First-principles data

Within r²SCAN, Mo₆C₅ in C2/m is found to have a unit cell volume of 251.2 Å³, a number of formula units Z of 2 and a volume per atom of 11.42 Å³.
Within HSE12s, Na₄Li₂PSb in Amm2 is found to have a unit cell volume of 382.8 Å³ and a number of formula units Z of 2.
Within r²SCAN+rVV10, Pr₂VO₄(AsO₄) in I4̄m2 is found to have a unit-cell volume (Z = 2) of 349.7 Å³.
SrCa₃O₄ in Cmmm was studied in r²SCAN, where its volume of the conventional unit cell equals 234.2 Å³ and its number of formula units Z equals 2.
Within r²SCAN, Sb₂Te₅ in Fdd2 is found to have a unit cell volume of 2428 Å³, a number of atoms in the cell of 56 and a volume per atom of 43.36 Å³.
Within r²SCAN, AlBP2 in R3m is found to have a unit cell volume (hexagonal axes, Z = 3) of 191.9 Å³.
Within HSE06, CsCu₃O₂ in P3̄m1 is found to have a cell volume V (6 atoms) of 135.4 Å³.
PbTaNb₂O₆ in Amm2 was studied in MACE-MPA-0 (machine-learned potential), where its unit cell volume (20 atoms) equals 269.5 Å³ and its volume per atom equals 13.48 Å³.
Within PBE, titanium nitride (TiN) in P6₃/mmc is found to have a unit cell volume (4 atoms) of 39.68 Å³.
TlGeSbI₆ in P312 was studied in SevenNet-0 (machine-learned potential), where its cell volume (9 atoms) equals 412.4 Å³.
Within rev-vdW-DF2, KTlBa₂Br₆ in R3 is found to have a unit cell volume (hexagonal axes, 30 atoms) of 1285 Å³.
LiVSi₂O₆ in C2/c was studied in r²SCAN, where its conventional cell volume (40 atoms) equals 418.1 Å³.
Mg₂HgZnTe₂Se₂ in Pmm2 was studied in r²SCAN, where its conventional cell volume equals 234.6 Å³ and its number of atoms in the cell equals 8.
Within LDA, bismuth sulfide (Bi₂S₃) in R3̄c is found to have a cell volume (hexagonal axes) of 803.2 Å³ and a number of atoms in the cell of 30.
Within r²SCAN+rVV10, Cu₂ZnGeTeS₃ in P1 is found to have a unit-cell volume (8 atoms) of 161.7 Å³.
Li₂Mo₂O₅(SeO₃)₂ in Pmn2₁ was studied in PBE+U, where its conventional cell volume (Z = 12) equals 2815 Å³ and its volume per atom equals 13.80 Å³.
Within r²SCAN+rVV10, LaHAt₂ in P6₃/mmc is found to have a volume of the conventional unit cell of 252.4 Å³, a number of formula units Z of 2 and a volume per atom of 31.55 Å³.
In₅AlP₄Sb₂ in Cm was studied in PBEsol, where its volume of the conventional unit cell equals 657.8 Å³ and its number of atoms in the cell equals 24.
KLaHfZrO₆ in Cm was studied in r²SCAN, where its cell volume (20 atoms) equals 377.0 Å³.
Within BLYP, Sr2BN2Br in R-3m is found to have a unit cell volume (hexagonal axes, Z = 3) of 414.8 Å³.
CdCuO2 in R3m was studied in LDA, where its cell volume V (hexagonal axes, Z = 3) equals 156.8 Å³.
alpha-cristobalite germanium dioxide in P4₁2₁2 was studied in PET-MAD-S 1.6 (machine-learned potential), where its conventional cell volume equals 176.4 Å³ and its number of atoms in the cell equals 12.
Within r²SCAN, Ti₄O₃N₂ in C2/m is found to have a unit-cell volume of 1091 Å³ and a number of formula units Z of 12.
Within r²SCAN+rVV10, Cs₂ZrSnTe₄ in Pbcm is found to have a unit cell volume (32 atoms) of 1203 Å³ and a volume per atom of 37.60 Å³.